Calculated properties

tetragonal IrLa2Pd3Sb4 [P-4m2] by r²SCAN → electronic density of states at the Fermi level N(EF) 0.44 per eV per atom